## sodium niobium sulfide (NaNbS₂) (P-6m2)
RPA@r2SCAN results
ΔEf: -1.5 eV/atom

## calcium platinum oxide (CaPt₂O₅) (Cmcm)
hybrid DFT (HSE06) results
ΔEf: -1.1 eV/atom

## L12 TiAl3 (Pm-3m)
DFT (r2SCAN) results
ΔEf: -0.4 eV/atom
experiment: TiAl3 (DO22, I4/mmm): formation enthalpy = -146.4 kJ/mol (298 K)

## Co₂Zn₇Cd₃TlLiS₁₃ (Cm)
DFT (r2SCAN) results
ΔEf: -0.8 eV/atom

## copper iron iodide (CuFeI₄) (I-4)
r2SCAN+U+rVV10 results
ΔEf: -0.2 eV/atom

## beta-PbO2 (P42/mnm)
revPBE results
ΔEf: -0.6 eV/atom
experiment: formation enthalpy = -277 kJ/mol (tetragonal)

## Na₂SO₃ (P-3)
revPBE+D3 results
ΔEf: -1.7 eV/atom
experiment: formation enthalpy = -1090 kJ/mol (trigonal, 298 K)

## Cd₂GeSiAs₄ (I-42m)
MS0 results
remark: doubtful: it includes the strain energy of another functional's geometry
ΔEf: 0.0 eV/atom

## W3Ru (Immm)
optPBE-vdW results
ΔEf: 0.1 eV/atom

## GdNp2O2Se3 (I4/mmm)
DFT (r2SCAN) results
ΔEf: -2.7 eV/atom

## Mg-Pt-In compound MgPt₂In (P4/mmm)
SOGGA results
ΔEf: -0.7 eV/atom

## rhenium chloride (ReCl₅) (P2₁/c)
r2SCAN+rVV10 results
ΔEf: -0.9 eV/atom
experiment: formation enthalpy = -89 kcal/mol, or -0.643 eV/atom (single crystal, 298 K)

## WNb₃Te₆Se₂ (Imm2)
r2SCAN+rVV10 results
ΔEf: -0.5 eV/atom

## Sn₂Ge₂SSe₂Te (Pmm2)
MS-B86bl results
remark: doubtful: it includes the strain energy of another functional's geometry
ΔEf: -0.2 eV/atom

## lanthanum cobalt germanide (LaCoGe₃) (I4mm)
rev-vdW-DF2 results
ΔEf: -0.6 eV/atom

## magnesium iron oxide (Mg₄FeO₅) (P-1)
r2SCAN+U results
ΔEf: -2.7 eV/atom